Simulation summary

formula & symmetry & case & method & cutoff frequency for 50% of the phonon heat transport in 100 nm grains [cm^-1] & cutoff frequency for 90% of the phonon heat transport in 100 nm grains [cm^-1] \\
\hline
MnIn4SnS8 & R3m & at 300 K & r²SCAN & 41 & 116 \\
Cu2CdSnSe2S2 & C2 & at 300 K & r²SCAN & 36 & 77 \\
α-MnMoO4-type CrVO4 & - & evaluated at temperature T = 600 K & r²SCAN+U & 84 & 333 \\
AuScO2 & R-3m & evaluated at temperature T = 600 K & r²SCAN & 113 & 320 \\
Dy2W3O12 & C2/c & evaluated at temperature T = 300 K & r²SCAN & 50 & 294 \\
Hg2Sb2O7 pyrochlore & - & evaluated at temperature T = 300 K & r²SCAN & 98 & 306 \\
Ca2HfO4 & Pbam & evaluated at temperature T = 300 K & r²SCAN & 114 & 294 \\
SnTaO3 & C2 & at 300 K & r²SCAN & 58 & 223 \\